Computed values

- Ru4CSi3 (R3, rhombohedral): DFT-PBEsol conventional cell volume (hexagonal axes) 296.3 Å³, number of formula units Z 3
- BAlN2 (P3m1, trigonal): PET-MAD-S 1.6 (machine-learned potential) unit cell volume 65.24 Å³, number of formula units Z 2
- Pt2Pd (P-3m1): EAM (force field) conventional cell volume 44.59 Å³, number of formula units Z 1
- W2TiO7 (P-1, triclinic): HSE06+D3 cell volume V (Z = 2) 220.8 Å³